Calculated properties

DFT-r2SCAN gives Ag3Zn4Al2 in C2/m a crystallographic density D_x of 7.59 g/cc. DFT-HSE06 predicts that a chemically disordered alloy of W(Te0.1165Se0.8835)2 in P63/mmc has a calculated band gap of 1.51 eV. Boltzmann equation in r²SCAN+U gives NiTiO3 in R3c an off-diagonal share of the phonon thermal conductivity at room temperature in an r2SCAN+U BTE calculation of 3.00 % and a mean relative phonon linewidth at room temperature (BTE, r2SCAN+U) of 1.60 %. DFT-r2SCAN predicts that SrPd2SiP in I4mm has a bulk modulus of 110 GPa. DFT-PBEsol predicts that Ag2HgSnSTe3 in Cm has a mean atomic volume of 30.3 Å³/atom. r²SCAN+rVV10 with HSE06 band edges predicts that the orthorhombic PbZrO3(001)/cubic ZnSe(110) interface has a valence band step from ZnSe to PbZrO3 of -1.32 eV and a conduction band step from ZnSe to PbZrO3 of -0.128 eV. DFT-r2SCAN predicts that Sr2CuMnO3S in P4/nmm has an absolute value of eQV_zz/h at the manganese nucleus of 24.8 MHz, a highest nuclear quadrupole resonance frequency of manganese of 7.45 MHz, a S-site V_zz of 2.00 ×10²¹ V/m², an EFG asymmetry (S) of 0.00, an absolute value of eQV_zz/h at the sulfur nucleus of 3.36 MHz and a highest nuclear quadrupole resonance frequency of sulfur of 1.68 MHz. r²SCAN+SOC gives Y3WB7 in Cmcm (remark: The undoped crystal's own electrons and holes change the coefficient by 10 μV/K or more up to 10²¹ per cm³ at 300 K, up to 10²¹ at 600 K and up to 10²¹ at 900 K, and the second set's often at heavier doping and lower temperature too. Those values, of which some even have their sign reversed, hang on the overlap, and on giving electrons and holes the same relaxation time. r2SCAN can close a real gap. HSE06 gives these bands no gap) an intrinsic σ/τ along c at room temperature of 34 ×10¹⁸ per Ω m s, an intrinsic σ/τ along c at 600 K of 42 ×10¹⁸ per Ω m s and an intrinsic σ/τ along c at 900 K of 49 ×10¹⁸ per Ω m s. DFT-r2SCAN gives Ho2SiO4Se in Pbcm a m_e*[100] of 1.3 m₀, a m_e*[001] of 1.4 m₀ and an effective electron mass in the b direction of 2.0 m₀. DFT-r2SCAN predicts that ZrTe4 in P4/mcc has a crystallographic density D_x of 6.13 g/cc, a ΔE vs. competing phases of 24 meV atom⁻¹, a cohesive energy (E_coh) of 3.61 eV/atom and a D(E_F) of 0.20 per eV per atom. r²SCAN+U shifted to the HSE06 gap predicts that TlMnZrF7 in Cmcm has an index of refraction for a-polarized light (589 nm) of 1.64, a refractive index n_b at 589 nm of 1.64 and a RI at 589 nm (along c) of 1.63. HSE06+SOC predicts that PdAl in P213 has a S (undoped, 300 K) of 13 μV K⁻¹, a S (undoped, 600 K) of 26 μV K⁻¹ and a S (undoped, 900 K) of 33 μV K⁻¹. r²SCAN+SOC predicts that BiCdSe2I in C2/m (remark: The undoped crystal's own electrons and holes change the coefficient by 10 μV/K or more up to 10¹⁸ per cm³ at 900 K, and the second set's often at heavier doping and lower temperature too. Those values hang on the gap, and on giving electrons and holes the same relaxation time. r2SCAN usually makes a gap too narrow. HSE06 gives these bands a gap of 1.58 eV) has an intrinsic conductivity per unit relaxation time (σ/τ) at T = 600 K of 4e-05 ×10¹⁸ per Ω m s and an intrinsic conductivity per unit relaxation time (σ/τ) at T = 900 K of 0.0046 ×10¹⁸ per Ω m s. DFT-r2SCAN gives SbO(PO4) in C2/c (temperature: 600 K) a κ_L along a in a single 100 nm grain of 2.4 W m⁻¹ K⁻¹, a lattice thermal conductivity along the b axis within a single 100 nm grain of 2.1 W m⁻¹ K⁻¹ and a c-axis κ_ph within one 100 nm crystallite of 3.2 W m⁻¹ K⁻¹. DFT-r2SCAN gives Ca2ScAlS5 in Cmc21 a shear modulus of 30.0 GPa, a Young's modulus of 75.2 GPa, a Poisson's ratio of 0.25, a crystallographic density D_x of 2.73 g/cc, an incompressibility K of 49.0 GPa and a universal elastic anisotropy (A_U) of 1.1. r²SCAN+rVV10 predicts that CsAgThSe3 in Cmcm has an energy separation between the two highest valence bands of 0.01 eV. DFT-r2SCAN predicts that the (010) surface of Ga16Sn7OsO32 in Cm has a surface energy γ of 0.77 J/m^2. r²SCAN+rVV10 gives Fm-3m Al(111) on P-3m1 Pr2O3(0001) (remark: this method failed a lab check: work of separation) a W_sep of 1.06 J/m^2. DFT-r2SCAN gives BaCaCuF7 in P21/c a bandgap pressure coefficient α_P of -18.2 meV/GPa, a calculated slope of E_g versus the natural logarithm of volume of 1.07 eV, a calculated V(∂E_g^dir/∂V) of 0.68 eV, a fractional change in magnetic moment per fractional change in volume of 0.04 and an incompressibility K of 59.0 GPa. DFT-r2SCAN predicts that TiRhAu in Cmcm has a 450 nm reflectance of 54 %, a 550 nm reflectance of 56 %, a 633 nm reflectance of 57 % and a 650 nm reflectance of 58 %. r²SCAN+rVV10 gives CsFe2S3 in Cmcm a vibrational Helmholtz free energy at 50 K of 36 meV atom⁻¹, a vibrational Helmholtz free energy at 100 K of 32 meV atom⁻¹, a vibrational Helmholtz free energy at 200 K of 12 meV atom⁻¹, a vibrational Helmholtz free energy at 298 K of -17 meV atom⁻¹, a vibrational Helmholtz free energy at 600 K of -149 meV atom⁻¹ and a vibrational Helmholtz free energy at 1000 K of -383 meV atom⁻¹. DFT-HSE06 predicts that the (010) surface of La2Zn2O5 in Pnma (terminated by a half-occupied layer of O, with Zn beneath, from the bulk band edges) has a surface ionization potential of 5.15 eV. DFT-r2SCAN predicts that UPt4Au in F-43m has a net magnetic moment μ of 0.00 μB/atom. PBE0 predicts that Hf incorporated on the La sublattice paired with Si incorporated on the La sublattice in hexagonal lanthanum oxide (remark: the host may rearrange around Hf_La–Si_La(+4); the host may rearrange around Hf_La–Si_La(+5)) has a (+5/+4) level relative to the valence band maximum of 0.76 eV.